DFT results

- Ca2La4Sn2ON [#139]: DFT (r2SCAN) lowest zone-centre optic mode frequency (negative when imaginary) 53.11 cm-1
- ordered Hg0.8Zn0.2S [#119], +1% [100] uniaxial strain, lateral dimensions fixed: DFT (r2SCAN) lowest zone-centre optic mode frequency (negative when imaginary) 15.95 cm-1
- Ta6NiPt3 [Amm2], -1.5% biaxial strain in the (100) plane: EAM (force field) lowest zone-centre optic mode frequency (negative when imaginary) 38.32 cm-1
- Zn2HfO4 [#12], +0.5% (010) biaxial strain: DFT (r2SCAN) lowest zone-centre optic mode frequency (negative when imaginary) 84.45 cm-1
- 2H delafossite CuGaO2: DFT-PBEsol lowest zone-centre optic mode frequency (negative when imaginary) 54.28 cm-1, one-third of the trace of the high-frequency dielectric tensor 5.932, long-wavelength index of refraction (isotropic average) 2.436
- ZrIn3 [I4/mmm]: PET-MAD-S 1.6 (machine-learned potential) lowest zone-centre optic mode frequency (negative when imaginary) 86.38 cm-1
- In3AlAsSb3 [Amm2]: DFT (r2SCAN) lowest zone-centre optic mode frequency (negative when imaginary) 36.65 cm-1
- B2 CoGa, +6.75% shear deformation between [001] and [110]: optB88-vdW lowest zone-centre optic mode frequency (negative when imaginary) 185.9 cm-1